DFT results

According to r2SCAN+rVV10, Ba<sub>2</sub>ZnSb<sub>2</sub> (Cmc2<sub>1</sub>, no. 36) (evaluated at temperature T = 300 K) has a κ<sub>ph</sub> of 0.83 W/(m·K), a κ<sub>lat</sub> without phonon-isotope scattering of 0.83 W/(m·K), a phonon thermal conductivity κ<sub>ph</sub> in grains of size 100 nm of 0.67 W/(m·K), a lattice thermal diffusivity of 0.73 mm²/s, a ρc_v of 1.13 MJ/(m³ K) and a heat-capacity-weighted phonon–phonon linewidth in per cent of frequency of 4.6.
According to r2SCAN, Ba<sub>3</sub>ZnSb<sub>2</sub>O<sub>9</sub> (P-3m1, no. 164) (evaluated at temperature T = 300 K) has a κ<sub>ph</sub> of 3.9 W/(m·K), a κ<sub>lat</sub> without phonon-isotope scattering of 3.9 W/(m·K), a phonon thermal conductivity κ<sub>ph</sub> in grains of size 100 nm of 2.9 W/(m·K), a lattice thermal diffusivity of 1.5 mm²/s, a ρc_v of 2.50 MJ/(m³ K) and a heat-capacity-weighted phonon–phonon linewidth in per cent of frequency of 2.4.
According to r2SCAN, Pd<sub>2</sub>Al (Pnma, no. 62) (evaluated at temperature T = 600 K) (remark: metallic, and in good metals electrons carry most of the heat; the lattice part leaves out scattering by electrons, so may be too high) has a κ<sub>ph</sub> of 1.8 W/(m·K), a κ<sub>lat</sub> without phonon-isotope scattering of 1.8 W/(m·K), a phonon thermal conductivity κ<sub>ph</sub> in grains of size 100 nm of 1.5 W/(m·K), a lattice thermal diffusivity of 0.62 mm²/s, a ρc_v of 2.84 MJ/(m³ K) and a heat-capacity-weighted phonon–phonon linewidth in per cent of frequency of 4.9.
At the r2SCAN level, Sr<sub>4</sub>MgSi<sub>2</sub>N<sub>6</sub> (Fddd, no. 70) (evaluated at temperature T = 300 K) shows a lattice thermal conductivity along the a axis of 6.2 W/(m·K), a b-axis lattice thermal conductivity of 2.6 W/(m·K) and a κ<sub>L</sub>,c of 2.9 W/(m·K).
According to r2SCAN+rVV10, La<sub>3</sub>MnS<sub>6</sub> (Cmc2<sub>1</sub>, no. 36) (evaluated at temperature T = 300 K) has a lattice thermal conductivity along the a axis of 1.7 W/(m·K), a b-axis lattice thermal conductivity of 1.6 W/(m·K) and a κ<sub>L</sub>,c of 1.9 W/(m·K).
At the r2SCAN level, BaLaCuS<sub>3</sub> (Pnma, no. 62) (evaluated at temperature T = 300 K) shows a lattice thermal conductivity along the a axis of 1.8 W/(m·K), a b-axis lattice thermal conductivity of 2.2 W/(m·K) and a κ<sub>L</sub>,c of 1.7 W/(m·K).
At the r2SCAN+rVV10 level, Mg<sub>3</sub>In<sub>2</sub>Se<sub>6</sub> (R3, no. 146) (evaluated at temperature T = 300 K) shows a κ<sub>ph</sub> of 3.4 W/(m·K), a κ<sub>lat</sub> without phonon-isotope scattering of 3.5 W/(m·K), a phonon thermal conductivity κ<sub>ph</sub> in grains of size 100 nm of 1.9 W/(m·K), a lattice thermal diffusivity of 2.5 mm²/s, a ρc_v of 1.40 MJ/(m³ K) and a heat-capacity-weighted phonon–phonon linewidth in per cent of frequency of 1.3.
According to r2SCAN, Cu2ZnO3 (Pmmn) (at 300 K) has a lattice thermal conductivity along the a axis of 14 W/(m·K), a b-axis lattice thermal conductivity of 12 W/(m·K) and a κ<sub>L</sub>,c of 6.6 W/(m·K).
According to r2SCAN, Mg<sub>2</sub>ZnF<sub>6</sub> (P-3m1, no. 164) (evaluated at temperature T = 300 K) has a κ<sub>ph</sub> of 4.1 W/(m·K), a κ<sub>lat</sub> without phonon-isotope scattering of 4.1 W/(m·K), a phonon thermal conductivity κ<sub>ph</sub> in grains of size 100 nm of 3.2 W/(m·K), a lattice thermal diffusivity of 1.3 mm²/s, a ρc_v of 3.04 MJ/(m³ K) and a heat-capacity-weighted phonon–phonon linewidth in per cent of frequency of 2.2.
According to r2SCAN+rVV10, Ga<sub>2</sub>AlTe<sub>3</sub> (C2/m, no. 12) (evaluated at temperature T = 600 K) has a κ<sub>ph</sub> of 2.5 W/(m·K), a κ<sub>lat</sub> without phonon-isotope scattering of 2.5 W/(m·K), a phonon thermal conductivity κ<sub>ph</sub> in grains of size 100 nm of 1.7 W/(m·K), a lattice thermal diffusivity of 1.9 mm²/s, a ρc_v of 1.32 MJ/(m³ K) and a heat-capacity-weighted phonon–phonon linewidth in per cent of frequency of 2.3.
At the r2SCAN level, double perovskite Ca<sub>2</sub>LuNbO<sub>6</sub> (evaluated at temperature T = 300 K) shows a lattice thermal conductivity along the a axis of 3.0 W/(m·K), a b-axis lattice thermal conductivity of 3.0 W/(m·K) and a κ<sub>L</sub>,c of 3.1 W/(m·K).
According to r2SCAN, barium tetragermanate (BaGe<sub>4</sub>O<sub>9</sub>) (P321, no. 150) (evaluated at temperature T = 300 K) has a lattice thermal conductivity along the a axis of 2.2 W/(m·K), a b-axis lattice thermal conductivity of 2.2 W/(m·K) and a κ<sub>L</sub>,c of 6.0 W/(m·K).
According to r2SCAN+rVV10, BaLaCuTe<sub>3</sub> (Pnma, no. 62) (evaluated at temperature T = 300 K) has a κ<sub>ph</sub> of 1.2 W/(m·K), a κ<sub>lat</sub> without phonon-isotope scattering of 1.2 W/(m·K), a phonon thermal conductivity κ<sub>ph</sub> in grains of size 100 nm of 0.96 W/(m·K), a lattice thermal diffusivity of 0.95 mm²/s, a ρc_v of 1.22 MJ/(m³ K) and a heat-capacity-weighted phonon–phonon linewidth in per cent of frequency of 3.1.
According to r2SCAN+rVV10, SrCr<sub>4</sub>Se<sub>8</sub> (R-3m, no. 166) (evaluated at temperature T = 600 K) (remark: metallic, and in good metals electrons carry most of the heat; the lattice part leaves out scattering by electrons, so may be too high) has a lattice thermal conductivity along the a axis of 1.7 W/(m·K), a b-axis lattice thermal conductivity of 1.7 W/(m·K) and a κ<sub>L</sub>,c of 0.54 W/(m·K).
According to r2SCAN+rVV10, ZnGaAlTe<sub>4</sub> (I-4, no. 82) (evaluated at temperature T = 300 K) has a κ<sub>ph</sub> of 6.2 W/(m·K), a κ<sub>lat</sub> without phonon-isotope scattering of 6.4 W/(m·K), a phonon thermal conductivity κ<sub>ph</sub> in grains of size 100 nm of 3.2 W/(m·K), a lattice thermal diffusivity of 4.8 mm²/s, a ρc_v of 1.30 MJ/(m³ K) and a heat-capacity-weighted phonon–phonon linewidth in per cent of frequency of 0.82.
At the r2SCAN level, Ca<sub>2</sub>WN<sub>3</sub> (P-1, no. 2) (evaluated at temperature T = 300 K) shows a lattice thermal conductivity along the a axis of 2.7 W/(m·K), a b-axis lattice thermal conductivity of 3.5 W/(m·K) and a κ<sub>L</sub>,c of 3.0 W/(m·K).
According to r2SCAN+U, Ba2V(BO3)2 (C2/m) (at 600 K) has a lattice thermal conductivity along the a axis of 1.9 W/(m·K), a b-axis lattice thermal conductivity of 1.6 W/(m·K) and a κ<sub>L</sub>,c of 1.1 W/(m·K).
At the r2SCAN level, Ba<sub>2</sub>Ca(BO<sub>3</sub>)<sub>2</sub> (C2/m, no. 12) (evaluated at temperature T = 300 K) shows a lattice thermal conductivity along the a axis of 3.2 W/(m·K), a b-axis lattice thermal conductivity of 2.5 W/(m·K) and a κ<sub>L</sub>,c of 2.2 W/(m·K).
According to r2SCAN+U, Mn<sub>15</sub>O<sub>20</sub>Br<sub>6</sub> (Fm-3m, no. 225) (evaluated at temperature T = 300 K) (remark: These force constants put the top of the spectrum at 667 cm⁻¹, where frozen waves give 708, so the fit is doubtful) has a κ<sub>ph</sub> of 5.9 W/(m·K), a κ<sub>lat</sub> without phonon-isotope scattering of 6.0 W/(m·K), a phonon thermal conductivity κ<sub>ph</sub> in grains of size 100 nm of 3.5 W/(m·K), a lattice thermal diffusivity of 2.5 mm²/s, a ρc_v of 2.38 MJ/(m³ K) and a heat-capacity-weighted phonon–phonon linewidth in per cent of frequency of 1.4.
At the r2SCAN level, YTiO<sub>3</sub>F (C2/m, no. 12) (evaluated at temperature T = 600 K) shows a lattice thermal conductivity along the a axis of 2.3 W/(m·K), a b-axis lattice thermal conductivity of 3.5 W/(m·K) and a κ<sub>L</sub>,c of 1.8 W/(m·K).
At the r2SCAN level, Pr<sub>3</sub>Si<sub>2</sub>S<sub>8</sub>I (C2/c, no. 15) (evaluated at temperature T = 600 K) shows a lattice thermal conductivity along the a axis of 0.60 W/(m·K), a b-axis lattice thermal conductivity of 0.65 W/(m·K) and a κ<sub>L</sub>,c of 0.71 W/(m·K).
At the r2SCAN+rVV10 level, barium tritelluride (BaTe<sub>3</sub>) (P-42<sub>1</sub>m, no. 113) (evaluated at temperature T = 300 K) shows a lattice thermal conductivity along the a axis of 0.77 W/(m·K), a b-axis lattice thermal conductivity of 0.77 W/(m·K) and a κ<sub>L</sub>,c of 0.96 W/(m·K).
According to r2SCAN+U+rVV10, MnMo<sub>2</sub>O<sub>8</sub> (P-1, no. 2) (evaluated at temperature T = 600 K) has a κ<sub>ph</sub> of 4.4 W/(m·K), a κ<sub>lat</sub> without phonon-isotope scattering of 4.4 W/(m·K), a phonon thermal conductivity κ<sub>ph</sub> in grains of size 100 nm of 3.3 W/(m·K), a lattice thermal diffusivity of 1.5 mm²/s, a ρc_v of 2.96 MJ/(m³ K) and a heat-capacity-weighted phonon–phonon linewidth in per cent of frequency of 3.2.
At the r2SCAN level, SrGa<sub>2</sub>Si<sub>2</sub>O<sub>8</sub> feldspar (evaluated at temperature T = 300 K) shows a κ<sub>ph</sub> of 1.1 W/(m·K), a κ<sub>lat</sub> without phonon-isotope scattering of 1.1 W/(m·K), a phonon thermal conductivity κ<sub>ph</sub> in grains of size 100 nm of 1.0 W/(m·K), a lattice thermal diffusivity of 0.54 mm²/s, a ρc_v of 2.02 MJ/(m³ K) and a heat-capacity-weighted phonon–phonon linewidth in per cent of frequency of 4.5.
At the r2SCAN+U level, Ni<sub>2</sub>FeTaO<sub>6</sub> (R3, no. 146) (evaluated at temperature T = 600 K) shows a κ<sub>ph</sub> of 4.0 W/(m·K), a κ<sub>lat</sub> without phonon-isotope scattering of 4.0 W/(m·K), a phonon thermal conductivity κ<sub>ph</sub> in grains of size 100 nm of 2.9 W/(m·K), a lattice thermal diffusivity of 1.1 mm²/s, a ρc_v of 3.68 MJ/(m³ K) and a heat-capacity-weighted phonon–phonon linewidth in per cent of frequency of 4.4.
According to r2SCAN, Bi<sub>2</sub>W<sub>3</sub>O<sub>10</sub>(TeO<sub>3</sub>)<sub>2</sub> (C2/c, no. 15) (evaluated at temperature T = 600 K) has a κ<sub>ph</sub> of 1.0 W/(m·K), a κ<sub>lat</sub> without phonon-isotope scattering of 1.0 W/(m·K), a phonon thermal conductivity κ<sub>ph</sub> in grains of size 100 nm of 1.0 W/(m·K), a lattice thermal diffusivity of 0.38 mm²/s, a ρc_v of 2.74 MJ/(m³ K) and a heat-capacity-weighted phonon–phonon linewidth in per cent of frequency of 6.8.
According to r2SCAN, collinsite (Ca<sub>2</sub>Mg(PO<sub>4</sub>)<sub>2</sub>·2H<sub>2</sub>O) (evaluated at temperature T = 300 K) has a lattice thermal conductivity along the a axis of 4.3 W/(m·K), a b-axis lattice thermal conductivity of 4.2 W/(m·K) and a κ<sub>L</sub>,c of 3.2 W/(m·K).
At the r2SCAN level, Ca<sub>3</sub>Ga<sub>4</sub>O<sub>9</sub> (Cmm2, no. 35) (evaluated at temperature T = 600 K) shows a κ<sub>ph</sub> of 1.5 W/(m·K), a κ<sub>lat</sub> without phonon-isotope scattering of 1.5 W/(m·K), a phonon thermal conductivity κ<sub>ph</sub> in grains of size 100 nm of 1.4 W/(m·K), a lattice thermal diffusivity of 0.51 mm²/s, a ρc_v of 2.89 MJ/(m³ K) and a heat-capacity-weighted phonon–phonon linewidth in per cent of frequency of 6.9.
At the r2SCAN level, VAsO<sub>4</sub> (P2<sub>1</sub>/c, no. 14) (evaluated at temperature T = 300 K) shows a κ<sub>ph</sub> of 1.6 W/(m·K), a κ<sub>lat</sub> without phonon-isotope scattering of 1.6 W/(m·K), a phonon thermal conductivity κ<sub>ph</sub> in grains of size 100 nm of 1.5 W/(m·K), a lattice thermal diffusivity of 0.61 mm²/s, a ρc_v of 2.57 MJ/(m³ K) and a heat-capacity-weighted phonon–phonon linewidth in per cent of frequency of 6.3.
At the r2SCAN+rVV10 level, Ca<sub>3</sub>Te<sub>2</sub>Se (Immm, no. 71) (evaluated at temperature T = 300 K) shows a κ<sub>ph</sub> of 7.0 W/(m·K), a κ<sub>lat</sub> without phonon-isotope scattering of 7.2 W/(m·K), a phonon thermal conductivity κ<sub>ph</sub> in grains of size 100 nm of 3.9 W/(m·K), a lattice thermal diffusivity of 5.3 mm²/s, a ρc_v of 1.33 MJ/(m³ K) and a heat-capacity-weighted phonon–phonon linewidth in per cent of frequency of 1.8.
At the r2SCAN level, Sr<sub>3</sub>Al<sub>2</sub>WO<sub>9</sub> (P-3m1, no. 164) (evaluated at temperature T = 600 K) shows a lattice thermal conductivity along the a axis of 4.5 W/(m·K), a b-axis lattice thermal conductivity of 4.5 W/(m·K) and a κ<sub>L</sub>,c of 4.5 W/(m·K).
At the r2SCAN level, YAgO<sub>2</sub> (P6<sub>3</sub>/mmc, no. 194) (evaluated at temperature T = 600 K) shows a κ<sub>ph</sub> of 7.8 W/(m·K), a κ<sub>lat</sub> without phonon-isotope scattering of 7.8 W/(m·K), a phonon thermal conductivity κ<sub>ph</sub> in grains of size 100 nm of 5.4 W/(m·K), a lattice thermal diffusivity of 3.2 mm²/s, a ρc_v of 2.39 MJ/(m³ K) and a heat-capacity-weighted phonon–phonon linewidth in per cent of frequency of 3.9.